At the DFT-r2SCAN level, MgNi<sub>11</sub> (C2/m) shows a V<sub>zz</sub> at the Mg nucleus of -0.11 ×10²¹ V/m², an asymmetry parameter of the electric field gradient at Mg of 0.24, an absolute value of the nuclear quadrupole coupling constant of magnesium of 0.524 MHz and a highest-frequency Mg NQR line of 0.156 MHz.

At the r2SCAN+rVV10 level, K<sub>3</sub>Na<sub>2</sub>SnP<sub>3</sub> (Cmce) shows a V<sub>zz</sub> at the Sn nucleus of -7.30 ×10²¹ V/m² and an asymmetry parameter of the electric field gradient at Sn of 0.77.

At the r2SCAN+rVV10 level, BaBe<sub>2</sub>SnCl<sub>8</sub> (R-3) shows a V<sub>zz</sub> at the Ba nucleus of -4.04 ×10²¹ V/m², an asymmetry parameter of the electric field gradient at Ba of 0.00, an absolute value of the nuclear quadrupole coupling constant of barium of 23.0 MHz, a highest-frequency Ba NQR line of 11.5 MHz, a V<sub>zz</sub> at the Be nucleus of -0.079 ×10²¹ V/m² and an asymmetry parameter of the electric field gradient at Be of 0.00.

At the r2SCAN+U level, MnAm<sub>2</sub>SbO<sub>7</sub> (Imma) shows a V<sub>zz</sub> at the Mn nucleus of 4.11 ×10²¹ V/m², an asymmetry parameter of the electric field gradient at Mn of 0.46, an absolute value of the nuclear quadrupole coupling constant of manganese of 32.8 MHz, a highest-frequency Mn NQR line of 9.48 MHz, a V<sub>zz</sub> at the Sb nucleus of 14.1 ×10²¹ V/m² and an asymmetry parameter of the electric field gradient at Sb of 0.38.

At the DFT-r2SCAN level, Ag<sub>2</sub>AlBS<sub>4</sub> (I-4) shows a V<sub>zz</sub> at the Al nucleus of -0.154 ×10²¹ V/m², an asymmetry parameter of the electric field gradient at Al of 0.00, an absolute value of the nuclear quadrupole coupling constant of aluminum of 0.548 MHz, a highest-frequency Al NQR line of 0.164 MHz, a V<sub>zz</sub> at the B nucleus of -0.011 ×10²¹ V/m² and an asymmetry parameter of the electric field gradient at B of 0.00.

At the r2SCAN+rVV10 level, Ag<sub>3</sub>Te<sub>2</sub> (P-42<sub>1</sub>m) shows a V<sub>zz</sub> at the Te nucleus of -9.86 ×10²¹ V/m² and an asymmetry parameter of the electric field gradient at Te of 0.87.

According to r2SCAN+rVV10, ordered Sr<sub>0.5</sub>Ca<sub>0.5</sub>AgSb (P-3m1) has a V<sub>zz</sub> at the Sr nucleus of 0.35 ×10²¹ V/m², an asymmetry parameter of the electric field gradient at Sr of 0.00, an absolute value of the nuclear quadrupole coupling constant of strontium of 2.61 MHz, a highest-frequency Sr NQR line of 0.434 MHz, a V<sub>zz</sub> at the Ca nucleus of 0.22 ×10²¹ V/m² and an asymmetry parameter of the electric field gradient at Ca of 0.00.

At the r2SCAN+rVV10 level, Y<sub>2</sub>ScSb<sub>2</sub> (P4/mbm) shows a V<sub>zz</sub> at the Sb nucleus of 3.54 ×10²¹ V/m², an asymmetry parameter of the electric field gradient at Sb of 0.88, an absolute value of the nuclear quadrupole coupling constant of antimony of 46.5 MHz and a highest-frequency Sb NQR line of 12.5 MHz.

According to DFT-r2SCAN, Sr<sub>2</sub>Rh<sub>2</sub>ZnGa (Ibam) has a V<sub>zz</sub> at the Sr nucleus of -0.33 ×10²¹ V/m², an asymmetry parameter of the electric field gradient at Sr of 0.39, an absolute value of the nuclear quadrupole coupling constant of strontium of 2.42 MHz, a highest-frequency Sr NQR line of 0.398 MHz, a V<sub>zz</sub> at the Rh nucleus of -1.95 ×10²¹ V/m² and an asymmetry parameter of the electric field gradient at Rh of 0.21.

According to r2SCAN+U, Ca<sub>2</sub>YbCu<sub>2</sub>O<sub>4</sub>Cl<sub>2</sub> (I4/mmm) has a V<sub>zz</sub> at the Ca nucleus of 0.34 ×10²¹ V/m², an asymmetry parameter of the electric field gradient at Ca of 0.12, an absolute value of the nuclear quadrupole coupling constant of calcium of 0.337 MHz, a highest-frequency Ca NQR line of 0.072 MHz, a V<sub>zz</sub> at the Cu nucleus of 2.93 ×10²¹ V/m² and an asymmetry parameter of the electric field gradient at Cu of 0.04.

According to r2SCAN+U, BiFeO(AsO<sub>4</sub>) (P-1) has a V<sub>zz</sub> at the Bi nucleus of -72.7 ×10²¹ V/m², an asymmetry parameter of the electric field gradient at Bi of 0.43, an absolute value of the nuclear quadrupole coupling constant of bismuth of 742 MHz, a highest-frequency Bi NQR line of 122 MHz, a V<sub>zz</sub> at the Fe nucleus of 17.4 ×10²¹ V/m² and an asymmetry parameter of the electric field gradient at Fe of 0.18.

At the r2SCAN+rVV10 level, TlHgBr<sub>2</sub>F (P2<sub>1</sub>/m) shows a V<sub>zz</sub> at the Tl nucleus of 4.72 ×10²¹ V/m², an asymmetry parameter of the electric field gradient at Tl of 0.96, a V<sub>zz</sub> at the F nucleus of 5.58 ×10²¹ V/m² and an asymmetry parameter of the electric field gradient at F of 0.07.

At the DFT-r2SCAN level, CaLaMg<sub>2</sub>Ge<sub>2</sub> (P-3m1) shows a V<sub>zz</sub> at the Ge nucleus of 2.09 ×10²¹ V/m², an asymmetry parameter of the electric field gradient at Ge of 0.00, an absolute value of the nuclear quadrupole coupling constant of germanium of 9.90 MHz and a highest-frequency Ge NQR line of 1.65 MHz.

According to DFT-r2SCAN, CaNi<sub>5</sub> (P6/mmm) has a V<sub>zz</sub> at the Ca nucleus of 2.42 ×10²¹ V/m², an asymmetry parameter of the electric field gradient at Ca of 0.00, an absolute value of the nuclear quadrupole coupling constant of calcium of 2.39 MHz and a highest-frequency Ca NQR line of 0.511 MHz.

According to r2SCAN+rVV10, CsLiNbCl<sub>6</sub> (P-31c) has a V<sub>zz</sub> at the Cs nucleus of -6.42 ×10²¹ V/m², an asymmetry parameter of the electric field gradient at Cs of 0.00, an absolute value of the nuclear quadrupole coupling constant of cesium of 0.533 MHz, a highest-frequency Cs NQR line of 0.114 MHz, a V<sub>zz</sub> at the Li nucleus of 0.00 ×10²¹ V/m² and a V<sub>zz</sub> at the Nb nucleus of -16.4 ×10²¹ V/m².

At the DFT-r2SCAN level, CsInSn2F8 (P-1) shows a V<sub>zz</sub> at the Cs nucleus of 13.6 ×10²¹ V/m², an asymmetry parameter of the electric field gradient at Cs of 0.89, an absolute value of the nuclear quadrupole coupling constant of cesium of 1.13 MHz, a highest-frequency Cs NQR line of 0.222 MHz, a V<sub>zz</sub> at the In nucleus of 6.14 ×10²¹ V/m² and an asymmetry parameter of the electric field gradient at In of 0.60.